Calculated properties

## rhombohedral ScY3O6 in #148, neutral vacancy on the Y sublattice (V_{Y}), Y-rich
r2SCAN results
ΔEf without atomic relaxation: 15.59 eV
change in net magnetic moment: 1 μB